Calculated properties

Calculations on S6 Sn2 Ti1 V2 in C2/m with r2SCAN meta-GGA yield a shear modulus G of 30.0 GPa, a Young's modulus of 76.3 GPa, a Poisson ratio (ν) of 0.27, a theoretical density of 4.15 g/cc, a hydrostatic bulk modulus of 55.4 GPa and a Ranganathan–Ostoja-Starzewski anisotropy index of 0.77. Calculations on Al5 Au1 La1 Pt1 in Imm2 with r2SCAN meta-GGA yield an imaginary part of the interband dielectric function at 3 eV of 16 and an imaginary part of the interband dielectric function at 5 eV of 7.3. With r2SCAN with HSE06 band edges, we obtain for a Sn vacancy defect in Cd1 Cu2 S2 Se2 Sn1 in Fmm2 a (+/2+) thermodynamic transition level above the valence band edge of 0.29 eV, a (+/2+) thermodynamic transition level below the conduction band edge of 0.57 eV, a (0/+) thermodynamic transition level above the valence band edge of 0.65 eV and a (0/+) thermodynamic transition level below the conduction band edge of 0.21 eV. Calculations on Be1 Cd2 S1 Se2 in P3m1 with DFT (PBEsol) yield a frequency of the lowest Γ-point optical mode (negative values denote imaginary frequencies) of -187.3 1/cm. Calculations on O4 Sc7 Zr1 in R3m with r2SCAN meta-GGA yield an electrical resistivity due to phonon scattering at 300 K in the direction of highest conductivity, calculated with r²SCAN of 110.40 uOhm cm, a resistivity anisotropy ρ_max/ρ_min (r2SCAN) of 2.56, an electrical resistivity due to phonon scattering at 77 K, calculated with Ziman's formula and the r2SCAN functional of 15.32 uOhm cm, a temperature coefficient of the phonon-limited resistivity at 300 K in r2SCAN of 0.393 % per K, a Drude relaxation time at 300 K (r2SCAN) of 11.1 fs and a r2SCAN plasma frequency of 1.78 eV. With r2SCAN+U, we obtain for Ti2VO5 in C2/c an energy above hull (E_hull) of 11 meV/atom and a theoretical density of 4.40 g/cc. With RPA+ on r2SCAN's orbitals, we obtain for Au diffusing interstitially in In2 O3 (bixbyite, charge state +1) (remark: this method missed its lab check) a migration barrier in all three dimensions of 0.99 eV. With HSE06 with spin–orbit coupling, we obtain for In0.125Ga0.875N/In0.25Al0.75N on GaN(10−10) a computed bandgap of In0.125Ga0.875N of 2.769 eV and a computed bandgap of In0.25Al0.75N of 3.597 eV. With r2SCAN with spin–orbit coupling, we obtain for p-type transport in F6 Rb2 Ti1 in P6_3mc (remark: The holes are so heavy that they may hop rather than move in bands, which the calculation assumes) a largest ratio of power factor to scattering time at 300 K of 6.1 ×10¹⁰ W/(m K² s), a largest ratio of power factor to scattering time at 600 K of 5.9 ×10¹⁰ W/(m K² s) and a largest ratio of power factor to scattering time at 900 K of 5.3 ×10¹⁰ W/(m K² s). With r2SCAN+U+rVV10, we obtain for KAg2MnBr6 in P1 a valence-band separation Ev1 − Ev2 within the VBM spin channel of 0.02 eV. With r2SCAN meta-GGA, we obtain for a (010)-oriented I5 Na4 Rb1 surface in C2/m (t_film = 9.3 Å) a VBM depth below vacuum of 5.79 eV. With r2SCAN meta-GGA, we obtain for C8 Sc3 V7 in I4/m an incompressibility of 211 GPa. Calculations on a (10-13)-oriented As1 Bi2 I3 S1 Te2 surface in P3m1 with r2SCAN+rVV10 (remark: perhaps lowered by a distortion) yield a surface energy γ of 0.38 J/m2. With r2SCAN meta-GGA, we obtain for S1 Zn1 in P6_3mc a highest linear electro-optical (Pockels) coefficient of 2.08 pm/V, a max. electro-optic FOM (n³r) of 26.4 pm/V and a largest electro-optic n³r normalised to the permittivity along the field of 3.09 pm/V. With r2SCAN meta-GGA, we obtain for Ba3 Ge2 Sn4 in C2/m a N(EF) of 0.030 per eV per atom. Calculations on an Y vacancy defect in Nb1 O4 Y1 in C2/m with r2SCAN with HSE06 band edges (remark: By its imaginary polar vibration the perfect crystal would distort at 0 K, and these numbers are for the undistorted form) yield an unpaired electron count at charge +3 of 0.00, an unpaired electron count at charge +2 of 1, an unpaired electron count at charge +1 of 2 and an unpaired electron count at charge -3 of 0.00. With DFT (PBEsol), we obtain for O8 Si2 Ta1 Y1 in I-4m2 a C13 of 137.7 GPa, a C33 of 486.1 GPa, a C44 of 93.93 GPa, a νH of 0.302, a polycrystalline P-wave velocity of 7.784 km s⁻¹ and an aggregate shear-wave velocity VS of 4.147 km s⁻¹. Calculations on Co1 La2 in R-3m with r2SCAN meta-GGA yield a cell volume per atom of 29.4 A^3/atom. Calculations on As3 Bi1 Ga4 in Amm2 with PET-OMAD-S (machine-learned potential) yield a frequency of the lowest Γ-point optical mode (negative values denote imaginary frequencies) of 33.94 1/cm. With r2SCAN meta-GGA, we obtain for Nb3Cr3N in Fd-3m an ωp of 1.85 eV, an RMS Fermi velocity of 1.57 ×10⁵ m/s, a figure of merit ρ0λ of 26.5 ×10⁻¹⁶ Ω m² and a current spin polarisation P of -3 %. Calculations on a (110)-oriented Al1 Sb1 surface in Pm-3n with r2SCAN meta-GGA yield a surface energy γ of 0.39 J/m2. Calculations on Hf4 Pd1 Sb1 Ti2 in Pm with HSE06 hybrid DFT yield a computed electronic band gap of 0.00 eV. Calculations on Ba1 O8 Ti1 V2 in P-3m1 with vdW-DF3-opt1 (remark: doubtful) yield a harmonic average of the effective mass of holes over crystal directions of 2.201 m_e. With MVS, we obtain for Mg2 Ra1 S3 in Immm a computed electronic band gap of 2.89 eV. With r2SCAN meta-GGA, we obtain for Mg1 Ru1 Y3 in Fmmm an average QTAIM charge of Y of 1.18 e, an average QTAIM charge of Mg of -0.99 e and an average QTAIM charge of Ru of -2.57 e. Calculations on Cr incorporated on the Sc sublattice in Ba1 Cu1 Sc1 Se1 Te2 in Cmcm with r2SCAN+rVV10 with HSE06 band edges yield an emission bandwidth at 300 K for hole capture by a center of charge -1 of 0.32 eV. Calculations on Fe2 Mn1 in C2/m with DFT-LDA yield a mean density of states in a window of roughly ±0.4 eV centred on EF of 1.131 states/eV per atom and a highest spin magnetic moment among all atomic sites of 1.767 μ_B. Calculations on Fe1 Np1 O6 Pb1 in P-31c with r2SCAN+U yield an energy above hull (E_hull) of 126 meV/atom and a theoretical density of 7.41 g/cc. Calculations on O10 Pa4 Ra1 in I4/mmm with r2SCAN meta-GGA yield a shortest Pa–O bond length of 2.21 Å and a shortest Ra–O bond length of 2.77 Å. With DFT (PBEsol), we obtain for Pt3Cu2 in R-3m (at 5 GPa) a mean density of states in a window of roughly ±0.2 eV centred on EF of 0.807 states/eV per atom. With r2SCAN meta-GGA, we obtain for Ca1 Cu1 O2 in Cmcm a computed minimum direct band gap of 1.24 eV. Calculations on Au1 Cu12 Pt3 in P4/mmm with r2SCAN meta-GGA yield an ωp of 6.16 eV, an RMS Fermi velocity of 7.94 ×10⁵ m/s, a figure of merit ρ0λ of 11.0 ×10⁻¹⁶ Ω m², a minimum unscreened plasma frequency of 5.99 eV, a largest principal value of ωp of 6.24 eV and a ρλ product along the best axis of 10.7 ×10⁻¹⁶ Ω m².